Computed values

crystal  symmetry  system  method  work function Φ [eV]
tetragonal Zr4RuRh(110)  P4/mmm  t_film = 9.3 Å  rMS-RPBEl  3.7
orthorhombic La4AsP3(201)  Cmmm  La4AsP3 termination above La4AsP3  r2SCAN+rVV10  3.8
hexagonal YCo5(10-10)  P6/mmm  YCo termination above Co  r2SCAN meta-GGA  3.2
rhombohedral CdSnAsP(0001)  R3m  Cd termination above P  r2SCAN+rVV10  3.1
tetragonal Sr2CuRuO6(001)  I4/m  CuRuO4 termination above O  r2SCAN meta-GGA  5.7
tetragonal Ag2Zn(103)  I4/mmm  Ag2Zn termination above Ag2Zn  r2SCAN meta-GGA  4.6
orthorhombic Cu2GeTe3 (copper germanium telluride)  Imm2  (011)-oriented surface, half a plane of Cu termination above Te  r2SCAN+rVV10  4.6
orthorhombic MgRh3(011)  Imm2  Rh termination above Mg  r2SCAN meta-GGA  4.4